Computed values

compound & symmetry & theory & result \\
\hline
CoGaGeO5 & #9 & r2SCAN+U & conventional cell volume 1472 Å³; number of formula units Z 20 \\
In2Ga2Sb3As & P3m1 & PET-MAD-S 1.6 (machine-learned potential) & conventional cell volume 243.3 Å³; number of formula units Z 1; volume per atom 30.42 Å³ \\
Ga3PSb2 & #21 & MACE-MPA-0 (machine-learned potential) & conventional cell volume 634.6 Å³; number of atoms in the cell 24 \\
silicon disulfide (SiS2) & #205 & GGA-PBEsol & conventional cell volume (Z = 4) 184.3 Å³ \\
Ce3SbAs2 & Immm & r2SCAN+rVV10 & conventional cell volume 355.9 Å³; number of formula units Z 2 \\
PdCo2PtGe2 & #156 & r²SCAN & conventional cell volume (6 atoms) 81.77 Å³ \\
CuAlBrCl3 & #1 & r2SCAN+rVV10 & conventional cell volume (6 atoms) 147.1 Å³ \\
VCr3Ni3 & #107 & r²SCAN & conventional cell volume (Z = 2) 167.6 Å³ \\
K2YBiTe4 & P2/m & AM05 & conventional cell volume (Z = 1) 287.9 Å³; volume per atom 35.98 Å³ \\
PbCdZnSe3 & #156 & HSE & conventional cell volume 179.9 Å³; number of atoms in the cell 6; volume per atom 29.98 Å³ \\
cadmium hydroxide (Cd(OH)2) & #164 & r2SCAN+D3 & conventional cell volume 48.75 Å³; number of atoms in the cell 5 \\
rhombohedral Bi2Se3 & R-3m & PBE+D3 & conventional cell volume (hexagonal axes, 15 atoms) 435.5 Å³; volume per atom 29.03 Å³ \\